Compound & Space group & Method & Remark & Result \\
\hline
Ta6FeRu & I4/mmm & r2SCAN meta-GGA & - & cell volume (16 atoms) 265.4 Å³ \\
CuAl3P2Se2 & P-4m2 & r²SCAN+rVV10 & - & unit cell volume 167.0 Å³; number of atoms in the cell 8 \\
Al3Pt & Pm-3m & HSE06 hybrid DFT & - & unit-cell volume 59.67 Å³; number of formula units Z 1 \\
TiNi3 & I4/mmm & r2SCAN meta-GGA & - & unit-cell volume (8 atoms) 91.68 Å³ \\
CsRbK4O3 & Ama2 & r2SCAN meta-GGA & - & unit cell volume 816.5 Å³; number of atoms in the cell 36; volume per atom 22.68 Å³ \\
BiAuO2 & P21/m & r2SCAN meta-GGA & - & cell volume (Z = 2) 140.2 Å³; volume per atom 17.52 Å³ \\
C4H6O4 & P21/c & r²SCAN+rVV10 & - & unit cell volume (Z = 2) 225.4 Å³ \\
Nb3SnC & Cmcm & r2SCAN meta-GGA & - & unit-cell volume 326.2 Å³; number of formula units Z 4 \\
LaPtBiO6 & P312 & r2SCAN meta-GGA & - & volume of the unit cell (9 atoms) 131.7 Å³ \\
Pd2NiSn & Pmmn & SevenNet-0 (machine-learned potential) & - & cell volume V (Z = 2) 123.8 Å³ \\
Nb2OC & Imm2 & DFT (PBEsol) & - & conventional cell volume (8 atoms) 88.39 Å³ \\
Ba2CdBi2 & Cmc21 & MACE-MPA-0 (machine-learned potential) & - & cell volume V (Z = 4) 819.7 Å³ \\
Pd2Ni4ZnCd5 & I4/mmm & HSE06 hybrid DFT & - & conventional cell volume 362.6 Å³; number of atoms in the cell 24 \\
cubic BaZrO3 & Pm-3m & rigid-ion Morse (force field) & - & unit cell volume 73.89 Å³; number of atoms in the cell 5 \\
PtSb2 & Fm-3m & DFT (PBEsol) & - & unit cell volume 281.1 Å³; number of formula units Z 4; volume per atom 23.43 Å³ \\
BaCuGaSi2 & I-4m2 & MS-B86bl & - & volume of the conventional unit cell 198.2 Å³; number of formula units Z 2; volume per atom 19.82 Å³ \\
W & - & spline MEAM (force field) & - & unit cell volume (2 atoms) 32.41 Å³; volume per atom 16.20 Å³ \\
Sc6GaSn2 & P-62m & r2SCAN meta-GGA & - & unit-cell volume 207.5 Å³; number of atoms in the cell 9 \\
CsTa3Se3 & P63/m & r2SCAN meta-GGA & - & volume of the unit cell 392.4 Å³; number of atoms in the cell 14; volume per atom 28.03 Å³ \\
MgZn3O4 & I-42m & r2SCAN meta-GGA & - & cell volume V 188.7 Å³; number of atoms in the cell 16; volume per atom 11.80 Å³ \\
Ta3VCo2 & Fmm2 & DFT (PBEsol) & - & cell volume 345.7 Å³; number of formula units Z 4; volume per atom 14.41 Å³ \\
In3Ga3S2Te4 & Cm & r²SCAN+D3(BJ) & - & unit cell volume (Z = 2) 739.3 Å³ \\
Fe2Mn3Ni & C2/m & SOGGA11 & not the ground state; doubtful & unit cell volume 139.3 Å³; number of atoms in the cell 12 \\
Hf3VC3N & R3m & r2SCAN meta-GGA & - & cell volume (hexagonal axes) 273.5 Å³; number of atoms in the cell 24; volume per atom 11.40 Å³ \\
Rh2Pd13 & P-1 & SevenNet-l3i5 (machine-learned potential) & - & cell volume (15 atoms) 229.1 Å³ \\
La2SiO5 & P21/c & r²SCAN+rVV10 & - & unit cell volume 462.4 Å³; number of atoms in the cell 32 \\
YAu2 & I4/mmm & r2SCAN meta-GGA & - & volume of the conventional unit cell (Z = 2) 125.2 Å³; volume per atom 20.87 Å³ \\
Cu3Zn & R-3m & DFT (PBEsol) & - & unit cell volume (hexagonal axes, Z = 3) 140.7 Å³ \\
PbCdTe2 & R-3m & DFT-LDA & - & conventional cell volume (hexagonal axes, Z = 3) 353.1 Å³ \\
TiNb4C4 & I4/m & r2SCAN meta-GGA & - & volume of the conventional unit cell (18 atoms) 221.0 Å³ \\
Y2ScNiCu2Al3 & Amm2 & r2SCAN meta-GGA & - & unit cell volume 323.1 Å³; number of formula units Z 2 \\
Zr4PdAu & P4/mmm & rMS-RPBEl & - & unit cell volume (6 atoms) 123.4 Å³ \\